When InGa3Te3S (space group P3m1, #156) (under 2 GPa pressure) is calculated with r2SCAN+D3(BJ), the frequency of the lowest Γ-point optical mode (negative values denote imaginary frequencies) is 24.29 cm^-1. When KNa2PO3S (space group Cm) (-1.5% biaxial strain in the (001) plane) is calculated with r²SCAN, the frequency of the lowest Γ-point optical mode (negative values denote imaginary frequencies) is 94.18 cm^-1, the average high-frequency dielectric constant is 2.664 and the mean long-wavelength refractive index is 1.632. We ran PBEsol on BaCaBeSb2 (space group Cmc2_1, #36) (-1.6% biaxial strain parallel to (100)) and found that its frequency of the lowest Γ-point optical mode (negative values denote imaginary frequencies) is 54.18 cm^-1. We ran EAM (force field) on WPtAu (space group P4/nmm, #129) (remark: doubtful: it relaxed to a cell whose proportions differ from the given one's by over 8%) and found that its frequency of the lowest Γ-point optical mode (negative values denote imaginary frequencies) is 43.29 cm^-1. We ran PBEsol on Zn2Si2PSb3 (space group C2, #5) and found that its frequency of the lowest Γ-point optical mode (negative values denote imaginary frequencies) is 59.49 cm^-1. When CaNiAuSi2 (space group I-4m2, #119) is calculated with PET-OMat-S (machine-learned potential), the frequency of the lowest Γ-point optical mode (negative values denote imaginary frequencies) is 91.92 cm^-1. When CdCN2 (space group R-3m, #166) is calculated with PBEsol, the frequency of the lowest Γ-point optical mode (negative values denote imaginary frequencies) is 190.3 cm^-1. When TiSn2Se6 (space group C2/m, #12) (constrained to the ZrSn2Se6 lattice) is calculated with r2SCAN+D3(BJ), the frequency of the lowest Γ-point optical mode (negative values denote imaginary frequencies) is -106.8 cm^-1. We ran r²SCAN on Ba2HgO3 (space group R-3m, #166) and found that its frequency of the lowest Γ-point optical mode (negative values denote imaginary frequencies) is 48.24 cm^-1, its mean phonon thermal conductivity κ_ph at a temperature of 300 K is 2.473 W m⁻¹ K⁻¹, its phonon thermal conductivity κ_ph in the plane normal to c at 300 K is 2.210 W m⁻¹ K⁻¹, its c-axis lattice thermal conductivity at 300 K is 2.997 W m⁻¹ K⁻¹ and its direction-averaged lattice contribution to the thermal conductivity at 300 K with every element isotopically pure is 2.478 W m⁻¹ K⁻¹. We ran PBEsol on TaPt2 (space group I4/mmm) and found that its frequency of the lowest Γ-point optical mode (negative values denote imaginary frequencies) is 111.8 cm^-1. When Cs2CuPbF6 (space group Fm-3m, #225) is calculated with r²SCAN (remark: doubtful: the result may have an error that comes from the set-up or the analysis), the frequency of the lowest Γ-point optical mode (negative values denote imaginary frequencies) is -1029 cm^-1. We ran HSE06 on IrAgCu2 (space group P4/mmm) (at 2.5 GPa) and found that its frequency of the lowest Γ-point optical mode (negative values denote imaginary frequencies) is 85.08 cm^-1. We ran PET-MAD-S 1.6+D3(BJ) (machine-learned potential) on LaFClI (space group R3m, #160) (biaxially strained by +1.5% in the (0001) plane, cell otherwise fixed) and found that its frequency of the lowest Γ-point optical mode (negative values denote imaginary frequencies) is 74.89 cm^-1. We ran PBEsol on Ti2InC MAX phase (under uniaxial strain of -2.25% in the [0001] direction) and found that its frequency of the lowest Γ-point optical mode (negative values denote imaginary frequencies) is 72.29 cm^-1. When Ge3S5Se (space group Cm, #8) is calculated with rVV10, the frequency of the lowest Γ-point optical mode (negative values denote imaginary frequencies) is 60.82 cm^-1. We ran MACE-MPA-0 (machine-learned potential) on Ag2SnSb (space group R3m, #160) and found that its frequency of the lowest Γ-point optical mode (negative values denote imaginary frequencies) is 73.20 cm^-1. We ran r²SCAN on Cd2Zn4Se4STe (space group P1, #1) (constrained to the Mg2Zn4Se4STe lattice) and found that its frequency of the lowest Γ-point optical mode (negative values denote imaginary frequencies) is 42.66 cm^-1, its average high-frequency dielectric constant is 6.402 and its mean long-wavelength refractive index is 2.530. When AgCu2SbTe4 (space group I-42m, #121) (biaxially strained by +1.5% in the (110) plane, cell otherwise fixed) is calculated with PBEsol, the frequency of the lowest Γ-point optical mode (negative values denote imaginary frequencies) is 42.56 cm^-1. When Sc2Co3Ga (space group R-3m, #166) (under 5 GPa pressure) is calculated with r²SCAN, the frequency of the lowest Γ-point optical mode (negative values denote imaginary frequencies) is 100.2 cm^-1. We ran SevenNet-l3i5 (machine-learned potential) on TaNb2N (space group Cmmm, #65) (constrained to the TaCr2N lattice) (remark: doubtful: it relaxed to a cell whose proportions differ from the given one's by over 8%) and found that its frequency of the lowest Γ-point optical mode (negative values denote imaginary frequencies) is 161.1 cm^-1. We ran MACE-MPA-0 (machine-learned potential) on CdMn2TiO6 (space group R3, #146) and found that its frequency of the lowest Γ-point optical mode (negative values denote imaginary frequencies) is 112.8 cm^-1. When PdInSn (space group Cmmm, #65) is calculated with PET-MAD-S 1.6 (machine-learned potential), the frequency of the lowest Γ-point optical mode (negative values denote imaginary frequencies) is 52.20 cm^-1. We ran r²SCAN on In3Ga2AlP6 (space group Pmm2, #25) and found that its frequency of the lowest Γ-point optical mode (negative values denote imaginary frequencies) is 54.20 cm^-1, its mean phonon thermal conductivity κ_ph at a temperature of 300 K is 30.38 W m⁻¹ K⁻¹ and its direction-averaged lattice contribution to the thermal conductivity at 300 K with every element isotopically pure is 30.79 W m⁻¹ K⁻¹. We ran EAM (force field) on TaFePtPd (space group I-4m2) (+2% biaxial strain in the (001) plane, other dimensions held) (remark: doubtful: it relaxed to a cell whose proportions differ from the given one's by over 8%) and found that its frequency of the lowest Γ-point optical mode (negative values denote imaginary frequencies) is 115.9 cm^-1.